{"formula": "Fe3Co", "sg": "Pmma, #51", "xc": "r2SCAN meta-GGA", "mean Bader charge (Fe) [e]": 0.07, "mean Bader charge (Co) [e]": -0.20}
{"formula": "Ag3ThBr2Cl6", "sg": "C2/m, #12", "xc": "r2SCAN+rVV10", "mean Bader charge (Ag) [e]": 0.66, "mean Bader charge (Th) [e]": 2.61, "mean Bader charge (Br) [e]": -0.40, "mean Bader charge (Cl) [e]": -0.63}
{"formula": "La2Mg4NiRu", "sg": "Amm2, #38", "xc": "r2SCAN meta-GGA", "mean Bader charge (La) [e]": 0.99, "mean Bader charge (Mg) [e]": 0.99, "mean Bader charge (Ni) [e]": -2.66, "mean Bader charge (Ru) [e]": -3.27}
{"formula": "LaAg2GaAl", "sg": "P4/nmm, #129", "xc": "r2SCAN meta-GGA", "mean Bader charge (La) [e]": 1.55, "mean Bader charge (Ag) [e]": -1.22, "mean Bader charge (Ga) [e]": -0.08, "mean Bader charge (Al) [e]": 0.97}